formula & symmetry & case & theory & result \\
\hline
Mo2Te3Se & P-6m2 & at 300 K & r2SCAN+rVV10 & a-axis lattice thermal conductivity of a single 100 nm grain 14 W m-1 K-1; b-axis lattice thermal conductivity of a single 100 nm grain 14 W m-1 K-1; intragranular κ_lat along the c axis (grain size 100 nm) 0.36 W m-1 K-1 \\
Ti7CrAl24 & P4/mmm, tetragonal & double counting: fixed, bands: pbesol, kelvin: 600 & PBEsol+DMFT at 600 K with a fixed double counting & magnetic-ion PDOS normalized to the total DOS at the poorer DMFT gap edge (0 when the gap is absent or determined by a wide band) 0.00 % \\
MoFe4Ni15 & P4/mmm, tetragonal & - & r2SCAN + spin-orbit coupling & Mo orbital magnetic moment (spin quantization axis along c) -0.012 μ_B \\
C16H17NO6 & P-1, triclinic & - & r2SCAN+rVV10 & hole mass 15° off the bc-plane normal 6.2 m₀; valence-band hole effective mass at an angle of 10° to c 14 m₀; mh* (6° from b*) 41 m₀ \\